| Formula | Symmetry | Case | Functional | Result |
|---|---|---|---|---|
| LaRh₆Se₈ | R3̄ | - | r²SCAN-L | DOS near E_F (about ±0.4 eV) 0.463 states/eV per atom |
| Ba₂FeF₆ | I4/mmm | ISPIN = 1 | DFT-PBEsol | DOS near E_F (about ±0.4 eV) 0.725 states/eV per atom; ΔE relative to the FM-initialized calculation 1261 meV per Fe atom |
| ZrTa₂NbN₄ | P4mm | Sn_Zr center, 1 out of 4 | DFT-PBEsol | DOS near E_F (about ±0.4 eV) 0.373 states/eV per atom |
| ordered Hf₀.₁₂₅Ti₀.₈₇₅N | Cmmm | neutral v_Ti center (site 3 of 4), 32-atom supercell | HSE03 | DOS near E_F (about ±0.4 eV) 0.299 states/eV per atom |
| NbWMoS6 | P3m1 | As substituting for S (site 1 of 6), 1 in 24 | HSE12 | DOS near E_F (about ±0.4 eV) 0.186 states/eV per atom |
| Ca₅Ir₃S₁₂ | P6̄2m | +1.6% [11̄00] uniaxial strain | DFT-PBEsol | DOS near E_F (about ±0.4 eV) 0.606 states/eV per atom; energy relative to the unstrained structure 0.571 meV/atom; uniaxial stress (+ tensile, − compressive) 0.478 GPa |
| C15 LaFe₂ | - | neutral v_Fe center, 24-atom supercell | DFT-HSE06 | DOS near E_F (about ±0.4 eV) 0.627 states/eV per atom; spin polarisation in the vicinity of the Fermi level -26.15 %; total magnetic moment per cell 37.59 μB; largest single-site spin moment (m_max) 3.093 μB |
| ordered HfWS₀.₅Se₃.₅ | P3m1 | - | DFT-HSE06 | DOS near E_F (about ±0.4 eV) 0.216 states/eV per atom |
| WMo₂Ga | P4₂/mmc | - | DFT-PBEsol | DOS near E_F (about ±0.4 eV) 0.413 states/eV per atom; arithmetic mean of the Voigt and Reuss shear moduli 133.7 GPa; Young's modulus (Voigt–Reuss–Hill average) 341.9 GPa; second-order elastic constant C11 479.2 GPa; second-order elastic constant C12 153.2 GPa; second-order elastic constant C13 138.6 GPa |
| Sr₂Rh₃PtGa₄ | P4̄m2 | - | DFT-HSE06 | DOS near E_F (about ±0.4 eV) 0.307 states/eV per atom |
| SrSi₂ | P6₃/mmc | - | DFT-PBEsol | DOS near E_F (about ±0.4 eV) 0.385 states/eV per atom; arithmetic mean of the Voigt and Reuss shear moduli 27.24 GPa; Young's modulus (Voigt–Reuss–Hill average) 70.80 GPa; second-order elastic constant C11 105.7 GPa; second-order elastic constant C12 63.82 GPa; second-order elastic constant C13 45.40 GPa |
| InTa₃B₈ | P6/mmm | - | DFT-HSE06 | DOS near E_F (about ±0.4 eV) 0.231 states/eV per atom |
| ScHf₂Fe₉ | R3̄m | -3% [0001] uniaxial strain | DFT-PBEsol | DOS near E_F (about ±0.4 eV) 1.073 states/eV per atom; spin polarisation in the vicinity of the Fermi level -9.39 %; largest single-site spin moment (m_max) 1.763 μB; energy relative to the unstrained structure 9.154 meV/atom; uniaxial stress (+ tensile, − compressive) -7.224 GPa |
| Mg₅Zr₂Ta₂ | Immm | - | DFT-HSE06 | DOS near E_F (about ±0.4 eV) 0.475 states/eV per atom; arithmetic mean of the Voigt and Reuss shear moduli 47.49 GPa; Young's modulus (Voigt–Reuss–Hill average) 115.3 GPa; highest Gamma-point phonon wavenumber of the calculated cell 262.1 cm^-1; Poisson's ratio ν_H in the Hill approximation 0.214; speed of sound (longitudinal, polycrystalline) 4.769 km s⁻¹ |
| TiAl3 | I4/mmm | - | optPBE-vdW | DOS near E_F (about ±0.4 eV) 0.399 states/eV per atom |
| Ta₅Pt | Cmmm | - | OFR2 | DOS near E_F (about ±0.4 eV) 0.824 states/eV per atom |
| K₂ScRuO₆ | Fm3̄m | Ca_Sc center, 1 out of 4 | DFT-r2SCAN | DOS near E_F (about ±0.4 eV) 0.372 states/eV per atom |
| Hf₂InN | R3̄m | S_N center, 1 out of 7 | WC | DOS near E_F (about ±0.4 eV) 0.386 states/eV per atom |
| CaYPd6 | P-6m2 | neutral Pd vacancy (site 2 of 2), 24-atom cell | DFT-HSE06 | DOS near E_F (about ±0.4 eV) 0.276 states/eV per atom |
| MgSn₂As₂ | C2/m | - | OFR2 | DOS near E_F (about ±0.4 eV) 0.264 states/eV per atom |
| LaYSc2Au4Ga4 | C2/m | - | DFT-PBEsol | DOS near E_F (about ±0.4 eV) 0.546 states/eV per atom |
| Co₂Pd₃Ni₃ | Cm | - | SOGGA | DOS near E_F (about ±0.4 eV) 1.297 states/eV per atom; spin polarisation in the vicinity of the Fermi level -65.11 %; largest single-site spin moment (m_max) 1.871 μB |
| CaZrNb₂B₈ | Immm | - | DFT-PBEsol | DOS near E_F (about ±0.4 eV) 0.156 states/eV per atom; arithmetic mean of the Voigt and Reuss shear moduli 229.4 GPa; Young's modulus (Voigt–Reuss–Hill average) 520.9 GPa; Poisson's ratio ν_H in the Hill approximation 0.135; speed of sound (longitudinal, polycrystalline) 9.769 km s⁻¹; transverse wave speed c_T in a polycrystalline solid 6.344 km s⁻¹ |
| NbAu₂ | P6/mmm | Pt_Au center, with 8.33% platinum | DFT-PBEsol | DOS near E_F (about ±0.4 eV) 0.319 states/eV per atom |